Simulation summary

Within r²SCAN, Ba2HfS4 (I4/mmm) is found to have a unit-cell volume of 386.7 Å³, a number of atoms in the cell of 14 and a volume per atom of 27.62 Å³.

Within HSE06, trigonal Ni₃Pb₄Pt₂ (P3m1, no. 156) is found to have a unit-cell volume of 169.4 Å³ and a number of atoms in the cell of 9.

cubic Ba₂O₆PaV (Fm-3m, no. 225) was studied in r²SCAN, where its unit-cell volume equals 594.0 Å³ and its number of formula units Z equals 4.

Y2PdZnO6 (R-3) was studied in B3PW91, where its unit-cell volume (hexagonal axes) equals 356.2 Å³ and its number of formula units Z equals 3.

rhombohedral ClOY was studied in r²SCAN+D3(BJ)-ATM, where its unit-cell volume (hexagonal axes) equals 348.4 Å³, its number of formula units Z equals 6 and its volume per atom equals 19.36 Å³.

Within r²SCAN, hexagonal Fe₃Mn₃Ni₂Ti₄ (P-6m2, no. 187) is found to have a unit-cell volume (12 atoms) of 163.8 Å³.

Within PET-OMAD-S (machine-learned potential), body-centered tetragonal In (remark: doubtful: it relaxed to a cell whose proportions differ from the given one's by over 8%) is found to have a unit-cell volume (2 atoms) of 51.19 Å³.

Within LDA, cubic CrRh₃ (Pm-3m, no. 221) is found to have a unit-cell volume of 51.20 Å³ and a number of atoms in the cell of 4.

rhombohedral AlC₂KO₆ (R-3, no. 148) was studied in r²SCAN-L, where its unit-cell volume (hexagonal axes) equals 341.0 Å³ and its number of formula units Z equals 3.

Within mBEEF, orthorhombic ordered Ga₀.₇₅In₀.₂₅As₀.₅Sb₀.₅ (Pmm2, no. 25) is found to have a unit-cell volume of 219.5 Å³ and a number of atoms in the cell of 8.

Within optB86b-vdW, In2SbTe4 (R-3m) is found to have a unit-cell volume (hexagonal axes, Z = 3) of 661.9 Å³.

trigonal AlAsIn₂P₂ (P3m1, no. 156) was studied in N12, where its unit-cell volume (Z = 1) equals 144.2 Å³ and its volume per atom equals 24.04 Å³.

Within GGA-PBEsol, orthorhombic HfO₈SiSn₂ (Pmm2, no. 25) is found to have a unit-cell volume of 268.3 Å³, a number of atoms in the cell of 24 and a volume per atom of 11.18 Å³.

Within PBE+U, CdCrNiO4 (Cmcm) is found to have a unit-cell volume (28 atoms) of 364.0 Å³.

tetragonal HfIr₈ (I4/mmm, no. 139) was studied in SG4, where its unit-cell volume (18 atoms) equals 262.0 Å³.

La3TiO6 (P-62m) was studied in WC, where its unit-cell volume equals 201.5 Å³ and its number of atoms in the cell equals 10.

Within r²SCAN, SrSn3 (P4mm) is found to have a unit-cell volume (4 atoms) of 120.2 Å³.

Within r²SCAN+U, Cr2TiO5 (C2/c) is found to have a unit-cell volume of 326.4 Å³ and a number of formula units Z of 4.

K2Cu3Ge4SiO14 (P-1) was studied in r²SCAN+U, where its unit-cell volume (24 atoms) equals 317.5 Å³.

Within r²SCAN, hexagonal AlGaSi₆Y₄ (P-6m2, no. 187) is found to have a unit-cell volume of 235.0 Å³ and a number of formula units Z of 1.

KLaHf2O6 (Amm2) was studied in GGA-PBE, where its unit-cell volume equals 277.6 Å³, its number of atoms in the cell equals 20 and its volume per atom equals 13.88 Å³.

Within r²SCAN+D3(BJ), monoclinic S₂Sb (C2/m, no. 12) is found to have a unit-cell volume (12 atoms) of 300.1 Å³.

ideal β-cristobalite GeO2 (Fd-3m) was studied in WC, where its unit-cell volume equals 501.3 Å³, its number of formula units Z equals 8 and its volume per atom equals 20.89 Å³.

tetragonal CaO₆SnZr₂ (P4/mmm, no. 123) was studied in r²SCAN, where its unit-cell volume (Z = 1) equals 140.7 Å³.